compound  symmetry  system  functional  remark  substitution energy [eV]
In3Te4  R-3m  boron dopant on a tellurium site (3-fold site), 1 of 16 replaced  PET-MAD-S 1.6 (machine-learned potential)  doubtful: it includes the strain energy of another functional's geometry  3.6
L12 PtCu3  -  lithium dopant on a copper site, 1 of 24 replaced  DFT (r2SCAN)  -  -0.5
Sb2AsS2  C2/m  Ir substituting for Sb (5-fold site), 1 in 12  rVV10  -  0.9
GaAlB2As4  Amm2  In substituting for Al, 1 in 4  DFT (r2SCAN)  -  1.1
ZrS3  P21/m  bismuth dopant on a zirconium site, 1 of 8 replaced  HSE06+D3(BJ)  -  6.1
GeSiO4  Pmmm  chlorine dopant on an oxygen site (next to 3 Ge), 1 of 32 replaced  DFT (r2SCAN)  doubtful  8.3
KClF6  R-3  sulfur dopant on a chlorine site, 1 of 4 replaced  hybrid DFT (HSE06)  doubtful: it includes the strain energy of another functional's geometry  -6.5
IrRh  R-3m  cobalt dopant on an iridium site, 1 of 16 replaced  r2SCAN+rVV10  doubtful: it includes the strain energy of another functional's geometry  0.1
ScGa5Al2N8  Cm  Fe substituting for Ga (site 5 of 5), 1 in 10  mBEEF  doubtful: it includes the strain energy of another functional's geometry  1.6
BaScAu  P4/nmm  zirconium dopant on a scandium site, 1 of 8 replaced  DFT (PBEsol)  -  0.5
HgZnC4N4S4  P1  tellurium dopant on a sulfur site, 1 of 8 replaced  DFT (r2SCAN)  -  0.7
Zr2WTiTe8  P-1  scandium dopant on a zirconium site, 1 of 6 replaced  hybrid DFT (HSE06)  doubtful: it includes the strain energy of another functional's geometry  -0.4